{"formula": "VGa2O4", "sg": "Imma", "case": "Nb substituting for V, 1 in 4", "xc": "r2SCAN meta-GGA", "spin polarisation near the Fermi level [%]": -53.04, "net spin moment of the cell [μB]": 0.413, "largest spin moment on one atom [μB]": 2.260}
{"formula": "HoNi₃B₂", "sg": "P6/mmm", "xc": "LDA+U", "remark": "not the ground state", "spin polarisation near the Fermi level [%]": 8.42, "largest spin moment on one atom [μB]": 3.969}
{"formula": "UAgCu4", "sg": "F-43m", "case": "Ta substituting for U, 1 in 4", "xc": "GGA-PBEsol", "remark": "not the ground state", "spin polarisation near the Fermi level [%]": 65.55}
{"formula": "Cs₂KTiF₆", "sg": "Fm3̄m", "xc": "DFT-LDA", "spin polarisation near the Fermi level [%]": 100, "largest spin moment on one atom [μB]": 0.700}
{"formula": "Rh₃Co", "sg": "P6₃/mmc", "case": "Au_Rh defect, 1 of 18 replaced", "xc": "GGA-PBEsol", "spin polarisation near the Fermi level [%]": -0.69}
{"formula": "orthorhombic MnNiGe", "sg": "Pnma", "case": "(010) surface plane, 7.3 Å thick layer", "xc": "HSE06 hybrid DFT", "spin polarisation near the Fermi level [%]": -19.00, "largest spin moment on one atom [μB]": 4.360}
{"formula": "BaEu4Y", "sg": "P4/mmm", "case": "on the lattice of BaEu4Ca", "xc": "GGA-PBEsol", "spin polarisation near the Fermi level [%]": 28.33, "largest spin moment on one atom [μB]": 7.287}